Formula; Space group; Method; Result
Zr6IrSn; Pm-3; r2SCAN; "bare intraband plasma frequency ħω_p 3.19 eV; lowest plasmon excitation energy 16.65 eV; localized surface plasmon resonance quality factor −ε1/ε2 at 633 nm 0.51; opaque-surface solar absorptance α_sol 35 %; visible light transmission (VLT) through a 10 nm film 20 %; average interband ε₂ between 800 and 2500 nm 48"
Ca5Pd2In; I4/mcm; r2SCAN; "bare intraband plasma frequency ħω_p 2.15 eV; lowest bare plasma energy over all polarisations 2.05 eV; lowest plasmon excitation energy 9.80 eV; localized surface plasmon resonance quality factor −ε1/ε2 at 633 nm 0.75; opaque-surface solar absorptance α_sol 38 %; visible light transmission (VLT) through a 10 nm film 39 %"
SrPdAl9; P63/mmc; r2SCAN; "bare intraband plasma frequency ħω_p 4.37 eV; lowest bare plasma energy over all polarisations 4.18 eV; lowest plasmon excitation energy 14.54 eV; localized surface plasmon resonance quality factor −ε1/ε2 at 633 nm 0.40; opaque-surface solar absorptance α_sol 30 %; visible light transmission (VLT) through a 10 nm film 12 %"
Sc8CS4; R-3m; r2SCAN; "bare intraband plasma frequency ħω_p 1.47 eV; lowest bare plasma energy over all polarisations 1.39 eV; lowest plasmon excitation energy 13.70 eV; localized surface plasmon resonance quality factor −ε1/ε2 at 633 nm 0.10; opaque-surface solar absorptance α_sol 50 %; visible light transmission (VLT) through a 10 nm film 39 %"
Ca2CoAgN; P4/mmm; r2SCAN; "bare intraband plasma frequency ħω_p 3.44 eV; lowest bare plasma energy over all polarisations 3.27 eV; lowest plasmon excitation energy 8.45 eV; opaque-surface solar absorptance α_sol 51 %; visible light transmission (VLT) through a 10 nm film 39 %; width of the hyperbolic frequency range 0.00 eV"
HfCuGeAs; P4/nmm; r2SCAN; "bare intraband plasma frequency ħω_p 3.33 eV; lowest bare plasma energy over all polarisations 1.68 eV; lowest plasmon excitation energy 18.42 eV; opaque-surface solar absorptance α_sol 48 %; visible light transmission (VLT) through a 10 nm film 24 %; width of the hyperbolic frequency range 0.00 eV"
YMnAl; Imma; r2SCAN; "bare intraband plasma frequency ħω_p 3.68 eV; lowest bare plasma energy over all polarisations 3.43 eV; lowest plasmon excitation energy 14.22 eV; localized surface plasmon resonance quality factor −ε1/ε2 at 633 nm 0.24; opaque-surface solar absorptance α_sol 43 %; visible light transmission (VLT) through a 10 nm film 32 %"
BaCa2Mg3; P4/mmm; r2SCAN; "bare intraband plasma frequency ħω_p 4.14 eV; lowest bare plasma energy over all polarisations 3.53 eV; lowest plasmon excitation energy 9.00 eV; localized surface plasmon resonance quality factor −ε1/ε2 at 633 nm 0.53; opaque-surface solar absorptance α_sol 33 %; visible light transmission (VLT) through a 10 nm film 38 %"
Ba2In2Ge2As; C2/m; r2SCAN; "bare intraband plasma frequency ħω_p 2.59 eV; lowest bare plasma energy over all polarisations 0.95 eV; lowest plasmon excitation energy 11.09 eV; opaque-surface solar absorptance α_sol 53 %; visible light transmission (VLT) through a 10 nm film 25 %; width of the hyperbolic frequency range 0.27 eV"
Nb2CoB2; P4/mbm; r2SCAN; "bare intraband plasma frequency ħω_p 3.73 eV; lowest bare plasma energy over all polarisations 3.36 eV; lowest plasmon excitation energy 21.50 eV; opaque-surface solar absorptance α_sol 45 %; visible light transmission (VLT) through a 10 nm film 19 %; width of the hyperbolic frequency range 0.00 eV"
VMnSi4; C2/m; r2SCAN; "bare intraband plasma frequency ħω_p 3.04 eV; lowest bare plasma energy over all polarisations 2.55 eV; lowest plasmon excitation energy 21.44 eV; opaque-surface solar absorptance α_sol 55 %; visible light transmission (VLT) through a 10 nm film 25 %; width of the hyperbolic frequency range 0.00 eV"
Y2CuSe; Cmcm; r2SCAN; "bare intraband plasma frequency ħω_p 3.00 eV; lowest bare plasma energy over all polarisations 1.78 eV; lowest plasmon excitation energy 14.93 eV; localized surface plasmon resonance quality factor −ε1/ε2 at 633 nm 0.62; opaque-surface solar absorptance α_sol 46 %; visible light transmission (VLT) through a 10 nm film 56 %"
Mo4Rh3Ir2; C2/m; r2SCAN; "bare intraband plasma frequency ħω_p 4.95 eV; lowest bare plasma energy over all polarisations 4.02 eV; localized surface plasmon resonance quality factor −ε1/ε2 at 633 nm 0.17; opaque-surface solar absorptance α_sol 29 %; visible light transmission (VLT) through a 10 nm film 9 %; width of the hyperbolic frequency range 0.00 eV"
Ba3PdIn3Sn2; P-62m; r2SCAN; "bare intraband plasma frequency ħω_p 2.90 eV; lowest bare plasma energy over all polarisations 2.62 eV; lowest plasmon excitation energy 10.49 eV; localized surface plasmon resonance quality factor −ε1/ε2 at 633 nm 0.22; opaque-surface solar absorptance α_sol 45 %; visible light transmission (VLT) through a 10 nm film 27 %"
TaNbMo14; Cmmm; r2SCAN; "bare intraband plasma frequency ħω_p 7.64 eV; lowest bare plasma energy over all polarisations 7.43 eV; lowest plasmon excitation energy 11.12 eV; localized surface plasmon resonance quality factor −ε1/ε2 at 633 nm 0.00; opaque-surface solar absorptance α_sol 34 %; visible light transmission (VLT) through a 10 nm film 14 %"
W6MoCr; P4/mmm; r2SCAN; "bare intraband plasma frequency ħω_p 5.96 eV; lowest plasmon excitation energy 10.54 eV; opaque-surface solar absorptance α_sol 37 %; visible light transmission (VLT) through a 10 nm film 17 %; width of the hyperbolic frequency range 0.00 eV; average interband ε₂ between 800 and 2500 nm 44"